Calculated properties

1. V5Al2C3 (R-3m): DFT (r2SCAN) crystal density 5.09 g/cm³, E_compound − E_competing phases 3 meV per atom, cohesive energy 5.93 eV per atom, density of states at the Fermi energy 0.50 per eV per atom
2. film of Cu (111) on LiGaO2 (100): r2SCAN+rVV10 equilibrium interface separation d_eq 2.04 Å
3. ordered Mg0.5Cd0.5Se (Cm, #8), electron transport: HSE06 with spin–orbit coupling S (900 K, doping 1e+18 cm⁻³) -413 uV/K, S (900 K, doping 1e+19 cm⁻³) -222 uV/K, S (900 K, doping 1e+20 cm⁻³) -78 uV/K
4. SmAlGe (I41md): hybrid DFT (HSE06) undoped Seebeck coefficient α at 300 K (scattering rate ∝ DOS) 3 uV/K, undoped Seebeck coefficient α at 600 K (scattering rate ∝ DOS) 12 uV/K, undoped Seebeck coefficient α at 900 K (scattering rate ∝ DOS) 16 uV/K
5. La2Ir (Pnma), (102) surface: DFT (r2SCAN) surface energy per unit area 0.59 J m⁻²
6. Ba2O (R-3m): r2SCAN+rVV10 interlayer slip barrier per unit area 2.45 meV/Å^2, interlayer sliding barrier (at the harder gap if there are two) 2.45 meV/Å^2
7. Co7Rh (P-6m2, #187): DFT (r2SCAN) Drude plasma frequency 5.54 eV, root mean square (RMS) electron velocity on the Fermi surface 4.18 ×10⁵ m/s, λ × ρ_0 8.62 ×10⁻¹⁶ Ω m², smallest principal plasma frequency 5.44 eV, largest principal plasma frequency 5.72 eV, ρλ product along the best axis 6.85 ×10⁻¹⁶ Ω m²
8. La3IrAl3Si2 (P-62m, #189): DFT (r2SCAN) elastic modulus c11 111 GPa, elastic modulus c12 56.8 GPa, elastic modulus c13 63.0 GPa, elastic modulus c33 179 GPa, elastic modulus c44 80.0 GPa
9. tetragonal TiAl3 (001)/cubic Ca4Al6O13 (100) junction: r2SCAN+rVV10 (remark: this method failed a lab check: work of separation) work of separation per unit area 0.732 J m⁻²
10. InVO4 (P21): DFT (r2SCAN) optical dielectric constant calculated with r2SCAN 6.37
11. HfZrSnS6 (Cm, #8), +2% biaxial strain in (001), no Poisson relaxation: rVV10 lowest ω_opt(Γ) (< 0 if imaginary) 47.14 cm-1
12. HfPd (Cmcm): DFT (r2SCAN) elastic modulus c11 184 GPa, elastic modulus c12 110 GPa, elastic modulus c13 144 GPa, elastic modulus c22 254 GPa, elastic modulus c23 142 GPa, elastic modulus c33 236 GPa
13. Cs2Bi2MnS5 (Pnma): r2SCAN+rVV10 energy above hull (E_hull) 1 meV per atom, cohesive energy 3.54 eV per atom, crystal density 5.01 g/cm³, spin-orbit-corrected formation energy per atom -0.918 eV per atom
14. Fe3Pt (P63/mmc, #194): SevenNet-0 (machine-learned potential) enthalpy of formation -0.15 eV per atom
15. K2LiTbCl6 (P21/c, #14): r2SCAN+rVV10 CBM effective mass 7.70 m₀
16. V4MoMn (P4/mmm, #123): DFT (r2SCAN) PDOS(E_F) of vanadium 3d orbitals per eV per atom of V 0.87, PDOS(E_F) of molybdenum 4d orbitals per eV per atom of Mo 0.58, PDOS(E_F) of manganese 3d orbitals per eV per atom of Mn 0.52